Calculated properties

Task: estimate the r2SCAN result for Yb2BeSi3 [Fmmm].
Answer: energy above hull 0.0 meV/atom, cohesive energy 4.26 eV/atom, states at Fermi level 0.53 per eV per atom, unenhanced Sommerfeld coefficient 7.56 mJ/(mol K²), density 6.77 g/cm³ and formation energy with spin-orbit coupling -0.630 eV/atom

In experiments on Er5Si4 (Pnma), the density is 7.983 g/cm³ (X-ray).
Q: What does r2SCAN give for orthorhombic Er5Si4?
A: The energy above hull is 21 meV/atom, the states at Fermi level is 0.68 per eV per atom, the unenhanced Sommerfeld coefficient is 14.40 mJ/(mol K²), the density is 7.85 g/cm³ and the net moment without 4f moments is 1.07 μB per formula unit.

Q: What does r2SCAN give for TaIr2Ge2 [Pnnm]?
A: The energy above hull is 73 meV/atom, the cohesive energy is 6.49 eV/atom, the states at Fermi level is 0.40 per eV per atom, the unenhanced Sommerfeld coefficient is 4.75 mJ/(mol K²), the density is 15.06 g/cm³ and the formation energy with spin-orbit coupling is -0.490 eV/atom.

Q: What does r2SCAN give for Ti2FeIr [Fm-3m]?
A: The energy above hull is 0.0 meV/atom, the cohesive energy is 5.96 eV/atom, the states at Fermi level is 0.48 per eV per atom, the unenhanced Sommerfeld coefficient is 4.48 mJ/(mol K²), the density is 10.03 g/cm³ and the formation energy with spin-orbit coupling is -0.671 eV/atom.

Task: estimate the r2SCAN result for SrAg5Zn7 [Imm2].
Answer: energy above hull 99 meV/atom, cohesive energy 2.10 eV/atom, states at Fermi level 0.39 per eV per atom, unenhanced Sommerfeld coefficient 11.8 mJ/(mol K²) and density 7.79 g/cm³

Q: What does r2SCAN give for Sc3AsN [Cmcm]?
A: The energy above hull is 42 meV/atom, the cohesive energy is 5.45 eV/atom, the states at Fermi level is 0.62 per eV per atom, the unenhanced Sommerfeld coefficient is 7.30 mJ/(mol K²) and the density is 4.52 g/cm³.

Task: estimate the r2SCAN result for Ti3Mo13 [Amm2].
Answer: energy above hull 29 meV/atom, cohesive energy 5.55 eV/atom, states at Fermi level 0.53 per eV per atom, unenhanced Sommerfeld coefficient 20.2 mJ/(mol K²) and density 9.25 g/cm³

Task: estimate the r2SCAN result for Ca7Rh20B14 [Fmmm].
Answer: energy above hull 0.0 meV/atom, cohesive energy 5.82 eV/atom, states at Fermi level 0.20 per eV per atom, unenhanced Sommerfeld coefficient 18.9 mJ/(mol K²) and density 7.66 g/cm³